DFT results

Ta3ReS6 [Pm]
functional: DFT-r2SCAN
total magnetic moment per formula unit: 0.00 μB

MnSn<sub>2</sub>Te<sub>4</sub> [R-3m, No. 166]
functional: v2-sregTM
remark: other calculations of this phase find no net moment
total spin moment: 3.75 μB per formula unit

Cu<sub>4</sub>Ni<sub>4</sub>Pd [I4/mmm, No. 139]
functional: HISS
remark: other calculations of this phase find no net moment
magnetic moment: 3.93 μB/formula unit

FeGeO3 clinopyroxene [C2/c]
functional: DFT-r2SCAN
net moment: 0.00 μB/formula unit

NaNiMn2O6 [Cmcm]
functional: DFT-r2SCAN
total spin moment: 0.00 μB per formula unit

MgMnO<sub>8</sub>W<sub>2</sub> [C2/m, No. 12]
functional: PBE+U
remark: another spin order may be lower
total magnetic moment: 5.00 μB/formula unit

Co<sub>5</sub>Cu<sub>4</sub>Se<sub>8</sub> [P4/mmm, No. 123]
functional: DFT-r2SCAN
remark: the magnetic order is undecided
net magnetic moment: 2.09 μB/formula unit

CoCu<sub>12</sub>La [Fm-3c, No. 226]
functional: DFT-PBE
magnetic moment: 0.00 μB/formula unit